{"formula": "InAs(110) on a CuInSe2(110) substrate", "xc": "r2SCAN+rVV10 with HSE06 band edges", "ΔEv (film relative to the substrate) [eV]": 0.31}
{"formula": "CaB2S3O13", "sg": "P21/m", "xc": "r2SCAN meta-GGA", "Pugh's ductility index (B/G)": 1.37, "longitudinal elastic wave velocity (vl) [km s⁻¹]": 5.54, "transverse wave speed cT [km s⁻¹]": 3.37, "mean sound speed [km s⁻¹]": 3.72, "Debye temperature [K]": 493, "κL,min [W/mK]": 1.4}
{"formula": "Cs8SeSTe2", "sg": "P2/m", "xc": "HSE06 hybrid DFT", "remark": "doubtful", "hole eff. mass (directional harmonic avg.) [m₀]": 2.280}
{"formula": "HfTiO4", "sg": "P21212", "case": "at 600 K", "xc": "r2SCAN meta-GGA", "κL,a [W/mK]": 2.8, "lattice thermal conductivity along [010] [W/mK]": 3.6, "c-axis lattice thermal conductivity [W/mK]": 2.0}
{"formula": "In2 S3 Zr1", "sg": "No. 11", "xc": "r2SCAN+rVV10", "remark": "may be too low, without LO-TO splitting", "maximum phonon frequency [1/cm]": 328}
{"formula": "Na2Mg2AsSb", "sg": "P4mm", "xc": "DFT (PBEsol)", "remark": "without LO-TO splitting", "highest optical phonon frequency at Γ [1/cm]": 293}
{"formula": "Cu2 V1", "sg": "No. 63", "xc": "DFT (PBEsol)", "lowest zone-center optical phonon frequency (negative if imaginary) [1/cm]": 83.43}
{"formula": "Ag2 Cs2 Te4 U1", "sg": "No. 12", "xc": "r2SCAN+rVV10", "formation energy per atom [eV atom⁻¹]": -0.93}
{"formula": "wollastonite-2M (CaSiO3)", "case": "at 300 kelvin", "xc": "r2SCAN meta-GGA", "κL,a [W/mK]": 4.1, "lattice thermal conductivity along [010] [W/mK]": 5.8, "c-axis lattice thermal conductivity [W/mK]": 3.6, "lab value": "CaSiO3 (wollastonite, P-1): thermal conductivity = 4.03 W/(m K) (polycrystal, 298 K, average over crystal orientations)"}
{"formula": "Mo1 Si2", "sg": "No. 63", "xc": "PET-OMAD-S (machine-learned potential)", "lowest zone-center optical phonon frequency (negative if imaginary) [1/cm]": 146.9}
{"formula": "Hf1 Ni2 Pd1", "sg": "No. 123", "xc": "r2SCAN meta-GGA", "real part of the dielectric function at 633 nm": 17, "optical dielectric constant (imaginary part, 633 nm)": 43}
{"formula": "Pt9 Sr1 Y2", "sg": "No. 166", "xc": "r2SCAN meta-GGA", "Drude plasma energy ħΩ_p [eV]": 3.60, "vF,rms [×10⁵ m/s]": 3.63, "ρ0λ product [×10⁻¹⁶ Ω m²]": 14.8, "minimum plasma frequency [eV]": 2.79, "ħω_p (max) [eV]": 3.95, "product of resistivity and electron mean free path along the most favourable axis [×10⁻¹⁶ Ω m²]": 12.7}
{"formula": "Ba1 Cu1 I1 O6", "sg": "No. 149", "xc": "r2SCAN meta-GGA", "splitting between the top valence band and the next same-spin band [eV]": 0.00}
{"formula": "Ge1 O6 Te2", "sg": "No. 14", "case": "fluorine-on-oxygen substitution (F_O), at (0.27, 0.71, 0.59) on a 4e lattice site", "xc": "HSE06 hybrid DFT", "(0/+1) CTL above the VBM [eV]": 3.28, "(0/+1) CTL below the CBM [eV]": 2.10, "(−1/0) CTL above the VBM [eV]": 4.07, "(−1/0) CTL below the CBM [eV]": 1.31}
{"formula": "Li3NbO4(110)/Mg2GeO4(110) junction", "xc": "r2SCAN+rVV10", "ideal work of separation (W_sep) [J/m2]": 1.11, "minimum distance across the interface d_min [Å]": 1.80, "interface dipole (ID) [eV]": -0.48}
{"formula": "Cu1 Pt1 Ti1", "sg": "No. 63", "xc": "r2SCAN meta-GGA", "dNN(Ti–Cu) [Å]": 2.60, "dNN(Pt–Cu) [Å]": 2.68}
{"formula": "Dy1 K1 Mo2 O8", "sg": "No. 60", "xc": "r2SCAN meta-GGA", "C11 [GPa]": 108, "C12 [GPa]": 21.2, "C13 [GPa]": 29.2, "C22 [GPa]": 33.5, "C23 [GPa]": 24.6, "C33 [GPa]": 73.7}
{"formula": "F6 Pu1 Ti1", "sg": "No. 2", "xc": "r2SCAN+U", "average QTAIM atomic volume of Pu [Å3]": 19.4, "average QTAIM atomic volume of Ti [Å3]": 8.0, "average QTAIM atomic volume of F [Å3]": 16.6}
{"formula": "double perovskite LiBa2ReO6", "sg": "Fm-3m", "xc": "r2SCAN meta-GGA", "E_above_hull [meV/atom]": 0.0, "cohesive energy [eV atom⁻¹]": 5.62, "crystal density [g/cm^3]": 6.99, "heat of formation with spin-orbit effects included [eV atom⁻¹]": -2.585}
{"formula": "Bi2In4S9", "sg": "P-3c1", "case": "Cr on In's site, site 4d at 1/3 2/3 0.02", "xc": "r2SCAN with HSE06 band edges", "remark": "further charges may be stable", "(−1/0) CTL above the VBM [eV]": 1.76, "(−1/0) CTL below the CBM [eV]": 0.19}
{"formula": "Bi3 Se1 Y4", "sg": "No. 65", "xc": "r2SCAN+rVV10", "CIELAB lightness": 68, "CIELAB a* (+ red, − green)": 1, "CIELAB b*": -1, "chroma (C*ab)": 2}
{"formula": "Ba1 F4", "sg": "No. 11", "xc": "r2SCAN shifted to the HSE06 gap", "long-wavelength refractive index": 2.16, "high-frequency relative permittivity": 4.67, "long-wavelength refractive-index anisotropy": 1.589, "birefringence at 589 nm": 2.262, "direct absorption edge (α = 1 μm⁻¹) [eV]": 3.13}
{"formula": "As3 Hf2 Na1 O12", "sg": "No. 167", "xc": "r2SCAN meta-GGA", "remark": "without LO-TO splitting", "highest optical phonon frequency at Γ [1/cm]": 1021}
{"formula": "β-Ga2O3/β-Al0.75In0.25GaO3 on β-Al1.25In0.5Ga0.25O3(−201)", "xc": "a dielectric-dependent hybrid with spin–orbit coupling", "ΔEc (second layer relative to the first layer) [eV]": 0.561, "theoretical band gap Eg of the first layer [eV]": 4.957, "theoretical band gap Eg of the second layer [eV]": 5.436}